First-principles data

r2SCAN gives Ba5Ru6O24 (P-1) a volume of the conventional unit cell (70 atoms) of 1236 Å³ and a volume per atom of 17.66 Å³. r2SCAN predicts that the V-Pd-Ga compound V$_2$Pd$_9$Ga (P4/mmm, tetragonal) has a volume of the conventional unit cell of 174.8 Å³ and a number of atoms in the cell of 12. PET-OMat-S+D3(BJ) (machine-learned potential) predicts that cesium gallium selenide (CsGaSe$_2$) (C2/c, monoclinic) has a volume of the conventional unit cell (Z = 4) of 540.1 Å³. PBE gives rock-salt hafnium monocarbide a volume of the conventional unit cell of 100.7 Å³ and a number of atoms in the cell of 8. r2SCAN gives YScGaSbO$_7$ (Ima2, orthorhombic) a volume of the conventional unit cell (Z = 4) of 510.0 Å³ and a volume per atom of 11.59 Å³. EAM (force field) gives Ag5Cu3 (R-3m) a volume of the conventional unit cell (hexagonal axes, Z = 3) of 372.2 Å³. HSE06 gives the Ba-Ir-Zn compound Ba$_2$IrZn$_6$ (P$\bar{3}$m1, trigonal) a volume of the conventional unit cell (Z = 1) of 211.0 Å³. r2SCAN predicts that Zr2Au2In (P4/mbm) has a volume of the conventional unit cell of 206.1 Å³ and a number of formula units Z of 2.